Cs2GeBr4 in Cmcm
functional: r2SCAN+rVV10
magnetic moment: 0.00 μB/formula unit

Zr4NbTe4 in I4/m, tetragonal
functional: r2SCAN meta-GGA
magnetic moment: 0.00 μB/formula unit

SnZn3Fe8O16 in P-4m2, tetragonal
functional: PBE+U
magnetic moment: 0.00 μB/formula unit

rock-salt neodymium monotelluride
functional: r2SCAN meta-GGA
remark: 4f moments left out
magnetic moment: 0.00 μB/formula unit

Fe4Rh5In in P4/mmm, tetragonal
functional: r2SCAN meta-GGA
magnetic moment: 0.00 μB/formula unit

zinc gallium selenide (ZnGa2Se4) in P-42c, tetragonal
functional: HSE06 hybrid DFT
magnetic moment: 0.00 μB/formula unit

magnesium zirconate (MgZrO3) in R3c, rhombohedral
functional: HSE06 hybrid DFT
magnetic moment: 0.00 μB/formula unit

Li2PtSi3 in R-3m, rhombohedral
functional: r2SCAN meta-GGA
magnetic moment: 0.00 μB/formula unit

Y2Co2Ga in C2/c, monoclinic
functional: r2SCAN meta-GGA
magnetic moment: 0.00 μB/formula unit

Hf2ZrTi6 in P6/mmm, hexagonal
functional: r2SCAN meta-GGA
magnetic moment: 0.00 μB/formula unit

LiCu3Br3Cl in R3m, rhombohedral
functional: r2SCAN+rVV10
magnetic moment: 0.00 μB/formula unit

Bi2CoO6 in P-31m, trigonal
functional: r2SCAN+U
magnetic moment: 0.00 μB/formula unit

Mg(N3)2 in I41/amd
functional: r2SCAN meta-GGA
magnetic moment: 0.00 μB/formula unit

sodium peroxide (Na2O2) in I4_1/acd, tetragonal
functional: r2SCAN meta-GGA
magnetic moment: 0.00 μB/formula unit

Mg31Ru32PbP32 in Cm, monoclinic
functional: r2SCAN meta-GGA
magnetic moment: 0.00 μB/formula unit

Y2CuO4 in Cmce, orthorhombic
functional: r2SCAN+U+rVV10
magnetic moment: 0.00 μB/formula unit